DFT results

Within SG4, Cd3Hg3Se5Te (space group P3m1) is found to have a cell volume V (Z = 1) of 354.5 Å³.
Within DFT (PBEsol), CsMg4SbBi2 (space group P4/mmm) is found to have a cell volume (8 atoms) of 257.0 Å³.
cubic double perovskite Sr2CrReO6 was studied in DFT (PBE) (remark: doubtful), where its unit cell volume equals 484.7 Å³ and its number of atoms in the cell equals 40.
Zr3S4Se2 (space group P-3m1) was studied in PBE+D3(BJ), where its unit cell volume equals 203.6 Å³, its number of atoms in the cell equals 9 and its volume per atom equals 22.62 Å³.
Sn3GeO8 (space group P2) was studied in rigid-ion Morse (force field), where its conventional cell volume (12 atoms) equals 134.2 Å³ and its volume per atom equals 11.19 Å³.
Within SevenNet-l3i5 (machine-learned potential), SrAg4Sb2 (space group R-3m) is found to have a volume of the unit cell (hexagonal axes, Z = 3) of 506.4 Å³.
Ca2AuGaSe4 (space group I-42m) was studied in DFT (PBEsol), where its unit cell volume (Z = 2) equals 464.3 Å³.
Within SevenNet-0 (machine-learned potential), Hf4CN3 (space group P4/mmm) is found to have a conventional cell volume (8 atoms) of 95.02 Å³.